First-principles data

HSE06 hybrid DFT predicts that a nearest-neighbor C_Si–C_Si pair in quartz (SiO2) (P3221, trigonal) (remark: the host may rearrange around C_Si–C_Si(-1)) has a net spin moment at charge -1 of 1 μ_B. HSE06 hybrid DFT gives NbTa2CN2 (Ama2, orthorhombic) a cell volume per atom of 11.5 Å³ per atom. r2SCAN+rVV10 gives Nb2SiTe4 (P2/m, monoclinic) an elastic modulus c11 of 162 GPa, an elastic modulus c12 of 28.4 GPa, an elastic modulus c13 of 14.6 GPa, an elastic modulus c22 of 152 GPa, an elastic modulus c23 of 10.4 GPa and an elastic modulus c33 of 35.0 GPa. PBEsol+DMFT gives a (100) surface slab of WB (thickness ~10 Å, V replacing the outermost W atoms) a largest paramagnetic-state d-shell local moment at long times of 0.624 μ_B, a maximum equal-time d-shell moment of 1.981 μ_B and a mass enhancement factor of 1.389. r2SCAN meta-GGA gives CeRhSi3 (I4mm) a ρλ along the worst axis of 29.4 ×10⁻¹⁶ Ω m². r2SCAN+rVV10 predicts that CuHgI2 (P2/m) has a copper electric field gradient (V_zz) of 0.42 ×10²¹ V/m², a Cu NQCC (absolute value) of 2.21 MHz and a highest nuclear quadrupole resonance frequency of copper of 1.12 MHz. r2SCAN+rVV10 with HSE06 band edges gives a hexagonal Ti3Al (0001) contact to trigonal Ag2BaS2 (0001) (remark: this method failed a lab check: a barrier's change between two metals on one substrate) a Schottky barrier to the conduction band of 0.01 eV and a Schottky barrier to the valence band of 1.98 eV. r2SCAN meta-GGA predicts that SrBa2Li3AsSb2 (Amm2, orthorhombic) has a calculated density of 4.320 g cm⁻³, a mean NN distance of 3.094 Å, a lattice constant a of 4.834 Å, a lattice parameter b of 13.84 Å, a cell parameter along the c axis of 8.060 Å and a Li-site bond length averaged over the 12 nearest neighbours of 3.445 Å.